DD-RSH-CAM with spin-orbit coupling run on InSb2Se in P-1, no. 2 finished: calculated lowest direct band-to-band transition energy minus band gap in DD-RSH-CAM = 0.26 eV
HSEsol run on diaspore (AlO(OH)) in Pnma, no. 62 finished: calculated E_gap = 7.90 eV
r2SCAN+rVV10 run on Th2AsI2 in P-3m1, no. 164 finished: interband contribution to ε2 at 3 eV = 2.2, interband contribution to ε2 at 5 eV = 11
r²SCAN run on Sr3CaPtO6 in R-3c finished: Sr RMS displacement per axis at 298 K = 0.076 Å, Ca RMS displacement per axis at 298 K = 0.072 Å, Pt RMS displacement per axis at 298 K = 0.054 Å, O RMS displacement per axis at 298 K = 0.082 Å